lithiophosphate-type Li3PO4(110) covered by In(101) was studied in r2SCAN+rVV10 with HSE06 band edges, where its n-SBH equals 4.18 eV.